According to r2SCAN+U+rVV10, KNiScCl6 (space group P312, no. 149) has an effective DOS Nv (T = 300 K) of 4.8e+20 cm⁻³, a splitting between the top valence band and the next same-spin band of 0.00 eV and an energy distance to the opposite-spin VBM of 0.25 eV.

At the r2SCAN+U level, Ca2Gd2NiMnO8 (space group Cm, no. 8) shows an effective DOS Nv (T = 300 K) of 4.1e+19 cm⁻³, a splitting between the top valence band and the next same-spin band of 0.04 eV and an energy distance to the opposite-spin VBM of 0.64 eV.

At the r2SCAN+U level, CaNiSi4O10 (space group P2) shows an effective DOS Nv (T = 300 K) of 5e+20 cm⁻³, a splitting between the top valence band and the next same-spin band of 0.00 eV and an energy distance to the opposite-spin VBM of 0.59 eV.

According to r2SCAN+U, Li3Mn2Cr2O8 (space group P-1, no. 2) has an effective DOS Nv (T = 300 K) of 3.9e+19 cm⁻³, a splitting between the top valence band and the next same-spin band of 0.97 eV and an energy distance to the opposite-spin VBM of 0.95 eV.

According to r2SCAN+U, FrZnVP6O18 (space group P1, no. 1) has an effective DOS Nv (T = 300 K) of 7.2e+20 cm⁻³, a splitting between the top valence band and the next same-spin band of 0.02 eV and an energy distance to the opposite-spin VBM of 1.15 eV.

According to DFT-r2SCAN, Cs2ReO2F4 (space group C2/m, no. 12) has an effective DOS Nv (T = 300 K) of 2e+21 cm⁻³, a splitting between the top valence band and the next same-spin band of 1.57 eV and an energy distance to the opposite-spin VBM of 1.65 eV.

According to r2SCAN+rVV10, Rb3La2NpTe6 (space group C2/m, no. 12) has an effective DOS Nv (T = 300 K) of 2.2e+19 cm⁻³, a splitting between the top valence band and the next same-spin band of 0.18 eV and an energy distance to the opposite-spin VBM of 0.67 eV.

At the r2SCAN+rVV10 level, K2AgU2Se6 (space group C2/m) shows an effective DOS Nv (T = 300 K) of 6.6e+19 cm⁻³, a splitting between the top valence band and the next same-spin band of 0.57 eV and an energy distance to the opposite-spin VBM of 0.70 eV.

According to DFT-r2SCAN, RbLiHgF6 (space group P312) has an effective DOS Nv (T = 300 K) of 1.8e+21 cm⁻³, a splitting between the top valence band and the next same-spin band of 0.00 eV and an energy distance to the opposite-spin VBM of 0.69 eV.

According to DFT-r2SCAN, SrCu(CO3)2 (space group P-1, no. 2) has an effective DOS Nv (T = 300 K) of 1.9e+20 cm⁻³, a splitting between the top valence band and the next same-spin band of 0.58 eV and an energy distance to the opposite-spin VBM of 0.10 eV.

According to DFT-r2SCAN, Cs2InPu3O12 (space group R-3m) has an effective DOS Nv (T = 300 K) of 3.5e+20 cm⁻³, a splitting between the top valence band and the next same-spin band of 0.02 eV and an energy distance to the opposite-spin VBM of 0.78 eV.

At the DFT-r2SCAN level, LiNpSb2O8 (space group Cmmm, no. 65) shows an effective DOS Nv (T = 300 K) of 1.1e+20 cm⁻³, a splitting between the top valence band and the next same-spin band of 0.37 eV and an energy distance to the opposite-spin VBM of 1.52 eV.

At the r2SCAN+U level, CrRuF6 (space group R-3, no. 148) shows an effective DOS Nv (T = 300 K) of 1.1e+21 cm⁻³, a splitting between the top valence band and the next same-spin band of 0.00 eV and an energy distance to the opposite-spin VBM of 0.45 eV.

According to DFT-r2SCAN, K3(O2)2Cl (space group Immm, no. 71) has an effective DOS Nv (T = 300 K) of 2.6e+20 cm⁻³, a splitting between the top valence band and the next same-spin band of 0.12 eV and an energy distance to the opposite-spin VBM of 0.56 eV.

At the r2SCAN+U level, ZnNi2O4 (space group I41/a) shows an effective DOS Nv (T = 300 K) of 6.3e+19 cm⁻³, a splitting between the top valence band and the next same-spin band of 0.00 eV and an energy distance to the opposite-spin VBM of 1.07 eV.

According to r2SCAN+rVV10, Y6RhBr10 (space group P-1) has an effective DOS Nv (T = 300 K) of 5.1e+19 cm⁻³, a splitting between the top valence band and the next same-spin band of 0.18 eV and an energy distance to the opposite-spin VBM of 0.07 eV.

According to DFT-r2SCAN, Na3InCr2S6 (space group C2/m) has an effective DOS Nv (T = 300 K) of 4.5e+19 cm⁻³, a splitting between the top valence band and the next same-spin band of 0.00 eV and an energy distance to the opposite-spin VBM of 0.20 eV.

According to r2SCAN+U, NaUBrCl4 (space group C2/m, no. 12) has an effective DOS Nv (T = 300 K) of 9e+20 cm⁻³, a splitting between the top valence band and the next same-spin band of 0.02 eV and an energy distance to the opposite-spin VBM of 1.08 eV.

At the r2SCAN+rVV10 level, CrPoBr (space group P3m1, no. 156) shows an effective DOS Nv (T = 300 K) of 2.7e+19 cm⁻³, a splitting between the top valence band and the next same-spin band of 0.00 eV and an energy distance to the opposite-spin VBM of 0.83 eV.

At the r2SCAN+rVV10 level, C16H28CuN2O10S4 (space group P-1) shows an effective DOS Nv (T = 300 K) of 5.4e+20 cm⁻³, a splitting between the top valence band and the next same-spin band of 1.62 eV and an energy distance to the opposite-spin VBM of 1.53 eV.

According to DFT-r2SCAN, RbTcF6 (space group R-3m, no. 166) has an effective DOS Nv (T = 300 K) of 3.5e+20 cm⁻³, a splitting between the top valence band and the next same-spin band of 0.05 eV and an energy distance to the opposite-spin VBM of 2.42 eV.

At the r2SCAN+U level, V3O5 (space group P-1, no. 2) shows an effective DOS Nv (T = 300 K) of 1.7e+20 cm⁻³ and a splitting between the top valence band and the next same-spin band of 0.01 eV.

At the DFT-r2SCAN level, Ho2CuB4O10 (space group P21/c, no. 14) shows an effective DOS Nv (T = 300 K) of 1.2e+21 cm⁻³, a splitting between the top valence band and the next same-spin band of 0.00 eV and an energy distance to the opposite-spin VBM of 0.34 eV.

According to r2SCAN+U, Cs5RbZnFeO5 (space group Cm, no. 8) has an effective DOS Nv (T = 300 K) of 1e+21 cm⁻³, a splitting between the top valence band and the next same-spin band of 0.11 eV and an energy distance to the opposite-spin VBM of 0.22 eV.